First-principles data

orthorhombic Ca₂YP (Pnma)
functional: r²SCAN
unit cell volume (16 atoms): 469.8 Å³
volume per atom: 29.36 Å³

orthorhombic Sr₃ZnIn₂ (Cmmm)
functional: r²SCAN
unit-cell volume (Z = 2): 385.9 Å³

α-cadmium arsenide (I4₁/acd)
functional: vdW-DF-cx
unit-cell volume: 4064 Å³
number of formula units Z: 32

trigonal Ba₂PtAu₂ (P3̄m1)
functional: PBE
volume of the conventional unit cell: 169.2 Å³
number of atoms in the cell: 5

rhombohedral HfV (R3̄m)
functional: PBEsol
volume of the unit cell (hexagonal axes): 104.8 Å³
number of atoms in the cell: 6
volume per atom: 17.46 Å³

Sc₂InC MAX phase
functional: PBEsol
cell volume V (Z = 2): 144.4 Å³
volume per atom: 18.05 Å³

cubic Pd₂CuSb (Fm3̄m)
functional: r²SCAN
unit cell volume: 251.5 Å³
number of formula units Z: 4

tetragonal MgLi₂SiTe₄ (I4̄2m)
functional: HSE06
conventional cell volume (Z = 2): 482.6 Å³
volume per atom: 30.16 Å³